Computed values

- Cu4MnTe3Se (space group Cm): HSE06 (remark: another spin order may be lower) total spin moment per formula unit 3.49 μB
- V9Cr3Ni4 (space group P4/mmm): r2SCAN (remark: the magnetic order is undecided) total spin moment per formula unit 0.19 μB
- Mn6SiGe2 (space group P-62m): PBEsol+SOC (remark: another spin order may be lower) total spin moment per formula unit 16.19 μB
- PbBiHg2F7 (space group Cmcm): HSE06 total spin moment per formula unit 0.00 μB
- CaNi2Rh3 (space group P6/mmm): PBE total spin moment per formula unit 0.00 μB
- SmNiO3 (space group Pnma): r2SCAN+U (remark: 4f moments left out) total spin moment per formula unit 1.0 μB
- Cr3SbO7 (space group R3m): PBE+U (remark: another spin order may be lower) total spin moment per formula unit 9.00 μB
- Ti5Sn3 (space group P6_3/mcm): r2SCAN total spin moment per formula unit 0.00 μB
- TaPd2Se4 (space group P21/m): r2SCAN+rVV10 total spin moment per formula unit 0.00 μB
- SrMgMnBi2 (space group P-3m1): r2SCAN total spin moment per formula unit 0.00 μB
- zinc-blende AlP: r2SCAN total spin moment per formula unit 0.00 μB
- Sr2BiI2 (space group P-3m1): rev-vdW-DF2 total spin moment per formula unit 0.00 μB
- ScCoGaAl4 (space group P4/mmm): r2SCAN total spin moment per formula unit 0.00 μB
- Mn2AlSi (space group P4/mmm): r2SCAN (remark: another spin order may be lower) total spin moment per formula unit 2.71 μB
- TiFe (space group Pm-3m): rev-vdW-DF2 total spin moment per formula unit 0.00 μB
- NdY3S6 (space group P21/m): optPBE-vdW (remark: other calculations of this phase find no net moment) total spin moment per formula unit 3.0 μB